Computed values

Calculations on LaPtGe2 (No. 63) with r²SCAN yield a La 5d PDOS at EF (states/eV/La atom) of 0.38, a La 4f PDOS at EF (states/eV/La atom) of 0.084, a Pt 5d PDOS at EF (states/eV/Pt atom) of 0.24, a Ge 4s PDOS at EF (states/eV/Ge atom) of 0.052 and a Ge 4p PDOS at EF (states/eV/Ge atom) of 0.22.
Calculations on Ba2CdGe3 (No. 12) with r²SCAN yield a Δω = ω(compressed) − ω0 of the highest Raman-active mode at 1% linear compression of 8.86 cm-1.